First-principles data

coesite (silicon dioxide), (010)-plane biaxial strain: -0.8%; r²SCAN; mh* (harmonic average over directions): 3.400 m0; strain energy per atom: 1.421 meV per atom; average in-plane normal stress (+ tensile, − compressive): -2.024 GPa
BiCsSSe [#160]; GGA-PBEsol (remark: doubtful); mh* (harmonic average over directions): 0.649 m0
SnGe4SiN8 [R3m]; GGA-PBEsol; mh* (harmonic average over directions): 0.718 m0; Hill-averaged shear modulus GH: 162.0 GPa; E_VRH: 393.9 GPa; single-crystal elastic constant C11: 474.5 GPa; single-crystal elastic constant C12: 128.9 GPa
ScSbO3 [R3m]; vdW-DF-C09; mh* (harmonic average over directions): 1.671 m0
IrTaO₄ [#12]; GGA-PBEsol (remark: doubtful); mh* (harmonic average over directions): 0.586 m0
AlInCu₂S₂TeSe [#1], 3/3 SL; GGA-PBEsol; mh* (harmonic average over directions): 0.309 m0
indium orthoniobate (InNbO₄) [#63]; MVS; mh* (harmonic average over directions): 1.382 m0
In₂RbCsBr₄ [#1]; r²SCAN; mh* (harmonic average over directions): 0.721 m0; relative energy taking the C2 atomic ordering with 100% unlike-species pairs as zero: -2.929 meV per atom
GaAl₂InP₂Sb₂ [#1]; EV93; mh* (harmonic average over directions): 0.228 m0
TaCa₂NaO₅ [#71]; GGA-PBEsol; mh* (harmonic average over directions): 1.917 m0; Hill-averaged shear modulus GH: 48.69 GPa; E_VRH: 128.3 GPa; Poisson's ratio (Voigt–Reuss–Hill average): 0.318; longitudinal wave speed cL in a polycrystal: 6.140 km s⁻¹
Be₂Cd₃S₄Te [#160]; r²SCAN; mh* (harmonic average over directions): 0.398 m0
Mo₂ZrS₈ [#164]; GFN1-xTB (tight binding) (remark: doubtful); mh* (harmonic average over directions): 2.700 m0